Simulation summary

crystal, space group, theory, result
Sr2RhCu3, Fmmm, r2SCAN meta-GGA, electric field gradient (EFG) V_zz at rhodium nuclei -2.26 ×10²¹ V/m²; rhodium electric field gradient (EFG) asymmetry parameter 0.16
CsSrNp2O7 (cesium strontium neptunium oxide), "C2/m, no. 12", r²SCAN+U, electric field gradient (EFG) V_zz at strontium nuclei -3.11 ×10²¹ V/m²; strontium electric field gradient (EFG) asymmetry parameter 0.02; magnitude of the Sr quadrupole coupling constant 22.9 MHz; highest ν_NQR(Sr) 3.82 MHz
La2Rh3ZnGe4 (lanthanum rhodium zinc germanide), "P-4m2, no. 115", r2SCAN meta-GGA, electric field gradient (EFG) V_zz at lanthanum nuclei 5.25 ×10²¹ V/m²; lanthanum electric field gradient (EFG) asymmetry parameter 0.76; magnitude of the La quadrupole coupling constant 26.1 MHz; highest ν_NQR(La) 5.26 MHz; electric field gradient (EFG) V_zz at zinc nuclei -0.77 ×10²¹ V/m²; zinc electric field gradient (EFG) asymmetry parameter 0.00
AgBiOSe, "Pca21, no. 29", r2SCAN meta-GGA, electric field gradient (EFG) V_zz at silver nuclei 8.35 ×10²¹ V/m²; silver electric field gradient (EFG) asymmetry parameter 0.78; electric field gradient (EFG) V_zz at bismuth nuclei -9.14 ×10²¹ V/m²; bismuth electric field gradient (EFG) asymmetry parameter 0.09; magnitude of the Bi quadrupole coupling constant 93.3 MHz; highest ν_NQR(Bi) 15.5 MHz
Ba4CuNb3O12 (barium copper niobium oxide), "Im-3m, no. 229", r2SCAN meta-GGA, electric field gradient (EFG) V_zz at barium nuclei -1.87 ×10²¹ V/m²; barium electric field gradient (EFG) asymmetry parameter 0.00; magnitude of the Ba quadrupole coupling constant 10.7 MHz; highest ν_NQR(Ba) 5.34 MHz; electric field gradient (EFG) V_zz at copper nuclei 0.00 ×10²¹ V/m²; electric field gradient (EFG) V_zz at niobium nuclei -23.5 ×10²¹ V/m²
CrRhPt, C2/m, r2SCAN meta-GGA, electric field gradient (EFG) V_zz at chromium nuclei -0.90 ×10²¹ V/m²; chromium electric field gradient (EFG) asymmetry parameter 0.36; magnitude of the Cr quadrupole coupling constant 3.28 MHz; highest ν_NQR(Cr) 1.68 MHz; electric field gradient (EFG) V_zz at rhodium nuclei 3.02 ×10²¹ V/m²; rhodium electric field gradient (EFG) asymmetry parameter 0.48
CuMg2GaS4 (copper magnesium gallium sulfide), "I-42m, no. 121", r2SCAN meta-GGA, electric field gradient (EFG) V_zz at copper nuclei 2.08 ×10²¹ V/m²; copper electric field gradient (EFG) asymmetry parameter 0.00; magnitude of the Cu quadrupole coupling constant 11.1 MHz; highest ν_NQR(Cu) 5.54 MHz; electric field gradient (EFG) V_zz at magnesium nuclei -0.38 ×10²¹ V/m²; magnesium electric field gradient (EFG) asymmetry parameter 0.00
La2Ir4ZnP3, P-4m2, r2SCAN meta-GGA, electric field gradient (EFG) V_zz at lanthanum nuclei 3.40 ×10²¹ V/m²; lanthanum electric field gradient (EFG) asymmetry parameter 0.07; magnitude of the La quadrupole coupling constant 16.9 MHz; highest ν_NQR(La) 3.63 MHz; electric field gradient (EFG) V_zz at zinc nuclei -0.18 ×10²¹ V/m²; zinc electric field gradient (EFG) asymmetry parameter 0.00
intermetallic Zr6CoZn2, "P-62m, no. 189", r2SCAN meta-GGA, electric field gradient (EFG) V_zz at cobalt nuclei 8.14 ×10²¹ V/m²; cobalt electric field gradient (EFG) asymmetry parameter 0.00; magnitude of the Co quadrupole coupling constant 82.7 MHz; highest ν_NQR(Co) 17.7 MHz; electric field gradient (EFG) V_zz at zinc nuclei 6.46 ×10²¹ V/m²; zinc electric field gradient (EFG) asymmetry parameter 0.00
intermetallic Au2InSnBi, "C2/m, no. 12", r²SCAN+rVV10, electric field gradient (EFG) V_zz at bismuth nuclei 10.5 ×10²¹ V/m²; bismuth electric field gradient (EFG) asymmetry parameter 0.63; magnitude of the Bi quadrupole coupling constant 107 MHz; highest ν_NQR(Bi) 17.3 MHz
LiFeGe2O6, "C2/c, no. 15", r²SCAN+U, electric field gradient (EFG) V_zz at germanium nuclei -7.22 ×10²¹ V/m²; germanium electric field gradient (EFG) asymmetry parameter 0.22; magnitude of the Ge quadrupole coupling constant 34.2 MHz; highest ν_NQR(Ge) 5.68 MHz
intermetallic CaLa2Cu9, "R-3m, no. 166", r2SCAN meta-GGA, electric field gradient (EFG) V_zz at calcium nuclei 3.42 ×10²¹ V/m²; calcium electric field gradient (EFG) asymmetry parameter 0.00; magnitude of the Ca quadrupole coupling constant 3.37 MHz; highest ν_NQR(Ca) 0.723 MHz; electric field gradient (EFG) V_zz at lanthanum nuclei -6.56 ×10²¹ V/m²; lanthanum electric field gradient (EFG) asymmetry parameter 0.00